According to the Bethe-Salpeter equation (on r2SCAN's bands), LiGaCl4 (space group I-4) (gap: G0W0) has a BSE-calculated electron–hole binding energy of the lowest-lying spin-singlet exciton of 1.844 eV, an energy of the first bright exciton relative to the lowest singlet exciton of 0.000 meV, an energy difference ΔE between the first non-dark singlet state and the lowest singlet state of 0.000 meV, a total oscillator strength of the lowest bright exciton of 0.22 per nm³, an oscillator strength of the first bright exciton along its strongest polarization direction of 0.3 per nm³ and a singlet–triplet exchange splitting of the lowest exciton of 397.9 meV. According to the Bethe-Salpeter equation (on r2SCAN's bands), RbSb(BF4)F3 (space group P213) (gap: G0W0) has a BSE-calculated electron–hole binding energy of the lowest-lying spin-singlet exciton of 2.576 eV, an energy of the first bright exciton relative to the lowest singlet exciton of 0.000 meV, an energy difference ΔE between the first non-dark singlet state and the lowest singlet state of 0.000 meV, a total oscillator strength of the lowest bright exciton of 3.92 per nm³, an oscillator strength of the first bright exciton along its strongest polarization direction of 3.9 per nm³ and a singlet–triplet exchange splitting of the lowest exciton of 1868.5 meV. According to the Bethe-Salpeter equation (on r2SCAN's bands), KBaCeTaO6 (space group F-43m, no. 216) has a BSE-calculated electron–hole binding energy of the lowest-lying spin-singlet exciton of 0.899 eV, an energy of the first bright exciton relative to the lowest singlet exciton of 323 meV, a total oscillator strength of the lowest bright exciton of 1.49 per nm³ and a singlet–triplet exchange splitting of the lowest exciton of 3.3 meV. According to the Bethe-Salpeter equation (on r2SCAN's bands), Hg2CdCl2F4 (space group P-3m1, no. 164) has a BSE-calculated electron–hole binding energy of the lowest-lying spin-singlet exciton of 0.826 eV, an energy of the first bright exciton relative to the lowest singlet exciton of 0.000 meV, a total oscillator strength of the lowest bright exciton of 0.14 per nm³, an oscillator strength of the first bright exciton along its strongest polarization direction of 0.2 per nm³ and a singlet–triplet exchange splitting of the lowest exciton of 323.6 meV. At the the Bethe-Salpeter equation (on r2SCAN's bands) level, kyawthuite (BiSbO4) (space group C2/c, no. 15) shows a BSE-calculated electron–hole binding energy of the lowest-lying spin-singlet exciton of 0.428 eV and a singlet–triplet exchange splitting of the lowest exciton of 111.7 meV. At the the Bethe-Salpeter equation (on r2SCAN's bands) level, LiAlS2 (space group Pna21, no. 33) shows a BSE-calculated electron–hole binding energy of the lowest-lying spin-singlet exciton of 0.714 eV, an energy of the first bright exciton relative to the lowest singlet exciton of 0.000 meV, a total oscillator strength of the lowest bright exciton of 0.10 per nm³, an oscillator strength of the first bright exciton along its strongest polarization direction of 0.3 per nm³ and a singlet–triplet exchange splitting of the lowest exciton of 152.5 meV. According to the Bethe-Salpeter equation (on r2SCAN's bands), Na2LiVO4 (space group Pc, no. 7) (gap: G0W0) has a BSE-calculated electron–hole binding energy of the lowest-lying spin-singlet exciton of 3.077 eV, an energy of the first bright exciton relative to the lowest singlet exciton of 382 meV, an energy difference ΔE between the first non-dark singlet state and the lowest singlet state of 382 meV, a total oscillator strength of the lowest bright exciton of 0.22 per nm³, an oscillator strength of the first bright exciton along its strongest polarization direction of 0.7 per nm³ and a singlet–triplet exchange splitting of the lowest exciton of 325.8 meV. According to the Bethe-Salpeter equation (on r2SCAN's bands), AgTiO2F (space group Ima2, no. 46) has a BSE-calculated electron–hole binding energy of the lowest-lying spin-singlet exciton of 0.405 eV, an energy of the first bright exciton relative to the lowest singlet exciton of 0.000 meV, a total oscillator strength of the lowest bright exciton of 0.94 per nm³ and an oscillator strength of the first bright exciton along its strongest polarization direction of 2.8 per nm³. At the the Bethe-Salpeter equation (on r2SCAN's bands) level, YOS (space group P-3m1, no. 164) shows a BSE-calculated electron–hole binding energy of the lowest-lying spin-singlet exciton of 0.375 eV and a singlet–triplet exchange splitting of the lowest exciton of 374.3 meV. According to the Bethe-Salpeter equation (on r2SCAN's bands), Ba2ZnMoO6 (space group Fm-3m, no. 225) has a BSE-calculated electron–hole binding energy of the lowest-lying spin-singlet exciton of 0.946 eV, an energy of the first bright exciton relative to the lowest singlet exciton of 397 meV, a total oscillator strength of the lowest bright exciton of 1.60 per nm³, an oscillator strength of the first bright exciton along its strongest polarization direction of 1.6 per nm³ and a singlet–triplet exchange splitting of the lowest exciton of 379.7 meV. According to the Bethe-Salpeter equation (on r2SCAN's bands), ThNF (space group P4/nmm, no. 129) has a BSE-calculated electron–hole binding energy of the lowest-lying spin-singlet exciton of 0.516 eV, an energy of the first bright exciton relative to the lowest singlet exciton of 177 meV, a total oscillator strength of the lowest bright exciton of 1.03 per nm³ and a singlet–triplet exchange splitting of the lowest exciton of 76.9 meV. At the the Bethe-Salpeter equation (on r2SCAN's bands) level, NaOCN (space group R3m) shows a BSE-calculated electron–hole binding energy of the lowest-lying spin-singlet exciton of 2.388 eV, an energy of the first bright exciton relative to the lowest singlet exciton of 390 meV, a total oscillator strength of the lowest bright exciton of 0.42 per nm³ and a singlet–triplet exchange splitting of the lowest exciton of 1043.9 meV. According to the Bethe-Salpeter equation (on r2SCAN's bands), CsTl2TaSe4 (space group I-42m, no. 121) has a BSE-calculated electron–hole binding energy of the lowest-lying spin-singlet exciton of 0.331 eV, an energy of the first bright exciton relative to the lowest singlet exciton of 95 meV and a singlet–triplet exchange splitting of the lowest exciton of 246.8 meV. According to the Bethe-Salpeter equation (on r2SCAN's bands), NaSH (space group R3m, no. 160) (gap: HSE06) has a BSE-calculated electron–hole binding energy of the lowest-lying spin-singlet exciton of 0.579 eV, an energy of the first bright exciton relative to the lowest singlet exciton of 0.000 meV, an energy difference ΔE between the first non-dark singlet state and the lowest singlet state of 0.000 meV, a total oscillator strength of the lowest bright exciton of 2.95 per nm³ and an oscillator strength of the first bright exciton along its strongest polarization direction of 4.4 per nm³.